DFT results

Crystal & Space group & Method & Result \\
\hline
Be$_2$AsI & I$\bar{4}$2d & DFT (r2SCAN) & unit cell volume (16 atoms) 336.0 Å³; volume per atom 21.00 Å³ \\
CsNbO$_3$ & R3m & MACE-MPA-0 (machine-learned potential) & unit cell volume (hexagonal axes) 239.6 Å³; number of atoms in the cell 15 \\
Mo$_3$InTe$_3$ & P6$_3$/m & DFT (PBEsol) & unit cell volume (Z = 2) 340.6 Å³ \\
TlInSSe & R3m & SevenNet-l3i5 (machine-learned potential) & unit cell volume (hexagonal axes, Z = 3) 316.2 Å³ \\
full-Heusler Rh$_2$MnSn & - & DFT (PBEsol) & unit cell volume (Z = 4) 239.0 Å³; volume per atom 14.93 Å³ \\
Ba2InGa3O8 & R-3m & MACE-MPA-0 (machine-learned potential) & unit cell volume (hexagonal axes) 621.8 Å³; number of formula units Z 3; volume per atom 14.81 Å³ \\
Y$_4$BiTe$_3$ & I4/mmm & MACE-MPA-0 (machine-learned potential) & unit cell volume (Z = 2) 481.0 Å³ \\
La$_2$Cu$_2$Al$_5$Ga & Amm2 & r2SCAN+D3(BJ)-ATM+SOC & unit cell volume 384.0 Å³; number of atoms in the cell 20 \\
GaAlP2 & C2/m & DFT (r2SCAN) & unit cell volume 331.6 Å³; number of formula units Z 4 \\
V$_6$BC$_3$ & Amm2 & DFT (LDA) & unit cell volume 177.3 Å³; number of formula units Z 2; volume per atom 8.867 Å³ \\
K$_3$Ca$_2$NbO$_6$ & C2/m & DFT (r2SCAN) & unit cell volume 358.1 Å³; number of formula units Z 2; volume per atom 14.92 Å³ \\
YAgTe$_2$ & C2/m & DFT (PBEsol) & unit cell volume (Z = 4) 465.9 Å³; volume per atom 29.12 Å³ \\
Sr2OBr2 & Ibam & DFT (PBEsol) & unit cell volume (20 atoms) 531.3 Å³ \\
SiGe & Imm2 & rSCAN & unit cell volume 257.0 Å³; number of formula units Z 6 \\
Ba$_2$SrCaCu & P4/mmm & DFT (r2SCAN) & unit cell volume (Z = 1) 241.7 Å³ \\
TiTaCN & P4/mmm & DFT (PBE) & unit cell volume (Z = 1) 41.89 Å³ \\
Ra$_2$Zn$_4$AsP$_3$ & Amm2 & PET-MAD-S 1.6 (machine-learned potential) & unit cell volume 459.1 Å³; number of formula units Z 2; volume per atom 22.95 Å³ \\
YScPa2O8 & P4/mmm & DFT (r2SCAN) & unit cell volume 148.4 Å³; number of formula units Z 1; volume per atom 12.37 Å³ \\
Ta$_3$C$_2$ & P4/mbm & r2SCAN+SOC & unit cell volume 120.2 Å³; number of atoms in the cell 10 \\
CaIn$_2$Se$_4$ & I422 & DFT (r2SCAN) & unit cell volume 391.9 Å³; number of formula units Z 2 \\
MnFeSi2 & P4/mmm & OFR2 & unit cell volume (Z = 1) 41.35 Å³; volume per atom 10.34 Å³ \\
ε-FeSi & - & LAK & unit cell volume 91.60 Å³; number of atoms in the cell 8 \\
NbHfGa$_6$ & C2/m & PET-MAD-S 1.6 (machine-learned potential) & unit cell volume 259.3 Å³; number of atoms in the cell 16 \\
YSH & P6$_3$/mmc & WC & unit cell volume 88.06 Å³; number of formula units Z 2 \\
HfNbS & P4/nmm & r2SCAN+rVV10 & unit cell volume 107.2 Å³; number of formula units Z 2 \\
Y2MnO4 & I4/mmm & r2SCAN+U & unit cell volume 181.2 Å³; number of formula units Z 2; volume per atom 12.94 Å³ \\
Li$_2$Y$_2$S$_3$ & R$\bar{3}$m & r2SCAN+rVV10 & unit cell volume (hexagonal axes) 388.5 Å³; number of atoms in the cell 21 \\
L12 Pd$_3$Au & - & PET-OMAD-S (machine-learned potential) & unit cell volume 60.49 Å³; number of atoms in the cell 4 \\
BaSrHfTiO$_6$ & F$\bar{4}$3m & MACE-MPA-0 (machine-learned potential) & unit cell volume 543.3 Å³; number of formula units Z 4 \\
Ti$_5$CuNi$_2$ & P4$_2$/mmc & r2SCAN+rVV10 & unit cell volume (16 atoms) 226.3 Å³ \\
SrLaNiTaO6 & Pc & r2SCAN+U & unit cell volume (Z = 2) 252.4 Å³; volume per atom 12.62 Å³ \\
MgRuAl4 & Pmma & DFT (r2SCAN) & unit cell volume 195.7 Å³; number of atoms in the cell 12 \\